At the r2SCAN meta-GGA level, BaNi2InSn in P4/nmm shows a bandwidth of hyperbolic dispersion of 0.00 eV and a ⟨ε_2^inter⟩ (800–2500 nm) of 31. According to r2SCAN meta-GGA, YScPt in P-62m has a bandwidth of hyperbolic dispersion of 0.00 eV and a ⟨ε_2^inter⟩ (800–2500 nm) of 23. According to r2SCAN meta-GGA, YMg4Cu2 in Cmmm has a bandwidth of hyperbolic dispersion of 0.00 eV and a ⟨ε_2^inter⟩ (800–2500 nm) of 30. At the r2SCAN meta-GGA level, Cr2Co3Ni3 in Pmmm shows a bandwidth of hyperbolic dispersion of 0.00 eV and a ⟨ε_2^inter⟩ (800–2500 nm) of 48. At the r2SCAN meta-GGA level, Zr6Rh5Zn in Immm shows a bandwidth of hyperbolic dispersion of 0.00 eV and a ⟨ε_2^inter⟩ (800–2500 nm) of 53. At the r2SCAN meta-GGA level, YSc2Al in P4/mmm shows a bandwidth of hyperbolic dispersion of 0.00 eV and a ⟨ε_2^inter⟩ (800–2500 nm) of 37. At the r2SCAN meta-GGA level, HfZrAuC in R3m shows a bandwidth of hyperbolic dispersion of 0.00 eV and a ⟨ε_2^inter⟩ (800–2500 nm) of 36. According to r2SCAN meta-GGA, Y3Pt2 in P4/mbm has a bandwidth of hyperbolic dispersion of 0.00 eV and a ⟨ε_2^inter⟩ (800–2500 nm) of 48. According to r2SCAN meta-GGA, Pd3AuB in Amm2 has a bandwidth of hyperbolic dispersion of 0.00 eV and a ⟨ε_2^inter⟩ (800–2500 nm) of 23. At the r2SCAN meta-GGA level, Au2InSb in Pm shows a bandwidth of hyperbolic dispersion of 0.00 eV and a ⟨ε_2^inter⟩ (800–2500 nm) of 59. According to r2SCAN meta-GGA, Nb3V8Sn in P3m1 has a bandwidth of hyperbolic dispersion of 0.00 eV and a ⟨ε_2^inter⟩ (800–2500 nm) of 58. At the r2SCAN meta-GGA level, RhPt3Sn4 in P2/m shows a bandwidth of hyperbolic dispersion of 0.21 eV and a ⟨ε_2^inter⟩ (800–2500 nm) of 16. According to r2SCAN meta-GGA, Rh4CuZn3 in I4/mmm has a bandwidth of hyperbolic dispersion of 0.00 eV and a ⟨ε_2^inter⟩ (800–2500 nm) of 29. At the r2SCAN meta-GGA level, AgGaSn in P4/nmm shows a bandwidth of hyperbolic dispersion of 0.00 eV and a ⟨ε_2^inter⟩ (800–2500 nm) of 64. At the r2SCAN meta-GGA level, Mg3Au2Ga in Immm shows a bandwidth of hyperbolic dispersion of 0.00 eV and a ⟨ε_2^inter⟩ (800–2500 nm) of 37. At the r2SCAN meta-GGA level, Ba2PtCuZn6 in R-3m shows a bandwidth of hyperbolic dispersion of 0.00 eV and a ⟨ε_2^inter⟩ (800–2500 nm) of 43. According to r2SCAN meta-GGA, RuCu5Zn6 in Immm has a bandwidth of hyperbolic dispersion of 0.00 eV and a ⟨ε_2^inter⟩ (800–2500 nm) of 53. According to r2SCAN meta-GGA, SrAuSn4 in Cmcm has a bandwidth of hyperbolic dispersion of 0.00 eV and a ⟨ε_2^inter⟩ (800–2500 nm) of 40.